Simulation summary

1. rubidium thallium chloride (Rb5TlCl6) (C2/m): r2SCAN+rVV10 max. phonon frequency 179 cm-1, highest zone-centre LO frequency 179 cm-1, DOS-weighted average phonon frequency ω_av 94 cm-1, equivalent Debye temperature for the first phonon frequency moment 180 K, largest phonon DOS gap 0 cm-1, zero-point vibrational energy (ZPVE) 17.4 meV/atom
2. BaCu2SnSeS3 (P1): r2SCAN+rVV10 max. phonon frequency 375 cm-1, highest zone-centre LO frequency 375 cm-1, DOS-weighted average phonon frequency ω_av 165 cm-1, equivalent Debye temperature for the first phonon frequency moment 317 K, largest phonon DOS gap 38 cm-1, zero-point vibrational energy (ZPVE) 30.7 meV/atom
3. double perovskite Sr2TmRuO6: r²SCAN max. phonon frequency 775 cm-1, DOS-weighted average phonon frequency ω_av 306 cm-1, equivalent Debye temperature for the first phonon frequency moment 587 K, largest phonon DOS gap 106 cm-1, zero-point vibrational energy (ZPVE) 57.0 meV/atom, isochoric specific heat capacity (298 K) 0.374 J/(g K)
4. calcium zirconate (R3c): r²SCAN max. phonon frequency 769 cm-1, DOS-weighted average phonon frequency ω_av 330 cm-1, equivalent Debye temperature for the first phonon frequency moment 634 K, largest phonon DOS gap 154 cm-1, zero-point vibrational energy (ZPVE) 61.4 meV/atom, isochoric specific heat capacity (298 K) 0.554 J/(g K)
5. In2AlAs3 (I-4m2): r2SCAN+rVV10 max. phonon frequency 362 cm-1, highest zone-centre LO frequency 362 cm-1, DOS-weighted average phonon frequency ω_av 177 cm-1, equivalent Debye temperature for the first phonon frequency moment 339 K, largest phonon DOS gap 51 cm-1, zero-point vibrational energy (ZPVE) 32.8 meV/atom
6. scheelite-type yttrium orthovanadate (I41/a): r²SCAN max. phonon frequency 920 cm-1, highest zone-centre LO frequency 920 cm-1, DOS-weighted average phonon frequency ω_av 391 cm-1, equivalent Debye temperature for the first phonon frequency moment 750 K, largest phonon DOS gap 225 cm-1, zero-point vibrational energy (ZPVE) 72.7 meV/atom
7. strontium iron fluoride (SrFeF4) (I4/mcm): r2SCAN+U max. phonon frequency 525 cm-1, highest zone-centre LO frequency 524 cm-1, DOS-weighted average phonon frequency ω_av 227 cm-1, equivalent Debye temperature for the first phonon frequency moment 436 K, largest phonon DOS gap 46 cm-1, zero-point vibrational energy (ZPVE) 42.3 meV/atom
8. CuPtTeO6 (C2/c): r²SCAN max. phonon frequency 681 cm-1, DOS-weighted average phonon frequency ω_av 391 cm-1, equivalent Debye temperature for the first phonon frequency moment 751 K, largest phonon DOS gap 111 cm-1, zero-point vibrational energy (ZPVE) 72.8 meV/atom, isochoric specific heat capacity (298 K) 0.339 J/(g K)
9. Mg2BN2Br (C2/c): r²SCAN max. phonon frequency 1831 cm-1, highest zone-centre LO frequency 1831 cm-1, DOS-weighted average phonon frequency ω_av 436 cm-1, equivalent Debye temperature for the first phonon frequency moment 836 K, largest phonon DOS gap 641 cm-1, zero-point vibrational energy (ZPVE) 81.0 meV/atom
10. titanium tungsten oxide (Ti2WO6) (C2/m): r2SCAN+U max. phonon frequency 735 cm-1, highest zone-centre LO frequency 735 cm-1, DOS-weighted average phonon frequency ω_av 377 cm-1, equivalent Debye temperature for the first phonon frequency moment 724 K, largest phonon DOS gap 0 cm-1, zero-point vibrational energy (ZPVE) 70.2 meV/atom